{"formula": "tetragonal Ag2BeSiTe4", "sg": "I-4", "xc": "r2SCAN+rVV10 and r2SCAN", "elastic constant (C11) [GPa]": 73.6, "elastic constant (C12) [GPa]": 42.9, "elastic constant (C13) [GPa]": 45.1, "elastic constant (C33) [GPa]": 63.6, "elastic constant (C44) [GPa]": 25.4, "elastic constant (C66) [GPa]": 27.8}
{"formula": "Ga4Bi3As", "sg": "P-43m", "xc": "r2SCAN+rVV10", "elastic constant (C11) [GPa]": 76.0, "elastic constant (C12) [GPa]": 37.1, "elastic constant (C44) [GPa]": 35.4}
{"formula": "triclinic Ba2(C3O3N3)(OCN)", "sg": "P-1", "xc": "r²SCAN", "elastic constant (C11) [GPa]": 108, "elastic constant (C12) [GPa]": 38.1, "elastic constant (C13) [GPa]": 30.1, "elastic constant (C22) [GPa]": 111, "elastic constant (C23) [GPa]": 29.1, "elastic constant (C33) [GPa]": 51.5}
{"formula": "monoclinic C4H8CdO6", "sg": "P21/c", "xc": "r2SCAN+rVV10", "elastic constant (C11) [GPa]": 53.0, "elastic constant (C12) [GPa]": 28.0, "elastic constant (C13) [GPa]": 24.2, "elastic constant (C22) [GPa]": 40.3, "elastic constant (C23) [GPa]": 14.9, "elastic constant (C33) [GPa]": 27.6}